Simulation summary

compound	space group	method	remark	result
monoclinic ZnCoO3	C2/c, no. 15	r2SCAN+U	-	phonon cut-off frequency ν_max 738 1/cm; phonon band centre 399 1/cm; Debye temperature from the mean phonon frequency 765 K; width of the widest forbidden frequency range between phonon bands 46 1/cm; zero-point vibrational energy 74.1 meV/atom; specific heat at constant volume at 298 K 0.523 J/(g K)
orthorhombic BaAg2TiS4	I222, no. 23	r2SCAN	-	phonon cut-off frequency ν_max 440 1/cm; highest zone-center longitudinal optical phonon frequency 440 1/cm; phonon band centre 170 1/cm; Debye temperature from the mean phonon frequency 326 K; width of the widest forbidden frequency range between phonon bands 82 1/cm; zero-point vibrational energy 31.6 meV/atom
hexagonal CoRu7	P-6m2, no. 187	r2SCAN	-	phonon cut-off frequency ν_max 271 1/cm; phonon band centre 195 1/cm; Debye temperature from the mean phonon frequency 374 K; width of the widest forbidden frequency range between phonon bands 0 1/cm; zero-point vibrational energy 36.3 meV/atom; specific heat at constant volume at 298 K 0.241 J/(g K)
monoclinic Co2(AsO4)Cl	P21/m, no. 11	r2SCAN+U	-	phonon cut-off frequency ν_max 979 1/cm; highest zone-center longitudinal optical phonon frequency 976 1/cm; phonon band centre 343 1/cm; Debye temperature from the mean phonon frequency 659 K; width of the widest forbidden frequency range between phonon bands 172 1/cm; zero-point vibrational energy 63.9 meV/atom
ζ′-Au5Sn	-	r2SCAN	-	phonon cut-off frequency ν_max 133 1/cm; phonon band centre 72 1/cm; Debye temperature from the mean phonon frequency 138 K; width of the widest forbidden frequency range between phonon bands 0 1/cm; zero-point vibrational energy 13.3 meV/atom; specific heat at constant volume at 298 K 0.134 J/(g K)
NiAs-type TiSb	P63/mmc, no. 194	r2SCAN	-	phonon cut-off frequency ν_max 248 1/cm; phonon band centre 165 1/cm; Debye temperature from the mean phonon frequency 316 K; width of the widest forbidden frequency range between phonon bands 38 1/cm; zero-point vibrational energy 30.6 meV/atom; specific heat at constant volume at 298 K 0.277 J/(g K)
BaSb2	P21/m	r2SCAN+rVV10	may be too low, without LO-TO splitting	phonon cut-off frequency ν_max 170 1/cm
orthorhombic YAsS3	Ama2, no. 40	r2SCAN+rVV10	-	phonon cut-off frequency ν_max 375 1/cm; highest zone-center longitudinal optical phonon frequency 374 1/cm; phonon band centre 196 1/cm; Debye temperature from the mean phonon frequency 375 K; width of the widest forbidden frequency range between phonon bands 15 1/cm; zero-point vibrational energy 36.4 meV/atom
orthorhombic LiGaCl3	Pnma, no. 62	r2SCAN	-	phonon cut-off frequency ν_max 372 1/cm; phonon band centre 172 1/cm; Debye temperature from the mean phonon frequency 330 K; width of the widest forbidden frequency range between phonon bands 9 1/cm; zero-point vibrational energy 32.0 meV/atom; specific heat at constant volume at 298 K 0.635 J/(g K)
orthorhombic ordered MgTe0.75S0.25	Pmn21, no. 31	r2SCAN+rVV10	-	phonon cut-off frequency ν_max 357 1/cm; highest zone-center longitudinal optical phonon frequency 357 1/cm; phonon band centre 180 1/cm; Debye temperature from the mean phonon frequency 346 K; width of the widest forbidden frequency range between phonon bands 50 1/cm; zero-point vibrational energy 33.6 meV/atom
monoclinic NH4CN7	P21, no. 4	r2SCAN+rVV10	-	phonon cut-off frequency ν_max 3519 1/cm; highest zone-center longitudinal optical phonon frequency 3519 1/cm; phonon band centre 1022 1/cm; Debye temperature from the mean phonon frequency 1961 K; width of the widest forbidden frequency range between phonon bands 709 1/cm; zero-point vibrational energy 190.1 meV/atom
tetragonal Ba2TaVO6	I4/mmm, no. 139	r2SCAN+U	-	phonon cut-off frequency ν_max 791 1/cm; phonon band centre 314 1/cm; Debye temperature from the mean phonon frequency 602 K; width of the widest forbidden frequency range between phonon bands 65 1/cm; zero-point vibrational energy 58.4 meV/atom; specific heat at constant volume at 298 K 0.334 J/(g K)